Computed values

Ca3Ru4Ge4 [#217] was studied in r²SCAN, where its cell volume V equals 431.9 Å³, its number of formula units Z equals 2 and its volume per atom equals 19.63 Å³.
Within r²SCAN, Mg3Zn3S5Se [#156] is found to have a volume of the conventional unit cell of 258.9 Å³, a number of formula units Z of 1 and a volume per atom of 21.57 Å³.
Zr2V2C3N [#12] was studied in PBEsol, where its unit-cell volume (Z = 2) equals 167.7 Å³.
Zn2OS [#122] was studied in HSE06, where its unit cell volume equals 247.2 Å³ and its number of formula units Z equals 4.
Within HSE06, Mn2PtPd [#123] (remark: not the ground state) is found to have a unit cell volume of 61.61 Å³ and a number of formula units Z of 1.
Within HSE06, Sn3GeO4 [R3] is found to have a unit cell volume (hexagonal axes, 24 atoms) of 415.1 Å³.
Within vdW-DF2, NaAg2LaP2 [#164] is found to have a volume of the conventional unit cell of 140.3 Å³ and a number of formula units Z of 1.
Zr2VWMn4 [#166] was studied in PBEsol, where its cell volume V (hexagonal axes) equals 329.1 Å³ and its number of formula units Z equals 3.
Within PBE, CuFeCr4S8 [F-43m] is found to have a conventional cell volume (56 atoms) of 964.3 Å³ and a volume per atom of 17.22 Å³.
Within r2SCAN+D3(BJ), Hf2ZrSe4Te2 [#156] is found to have a unit cell volume of 244.2 Å³ and a number of formula units Z of 1.
BaPrAlO4 [#107] was studied in ωB97X, where its volume of the unit cell equals 190.4 Å³ and its number of formula units Z equals 2.
In2CoSn [#216] was studied in SevenNet-0 (machine-learned potential), where its unit-cell volume equals 342.4 Å³ and its number of formula units Z equals 4.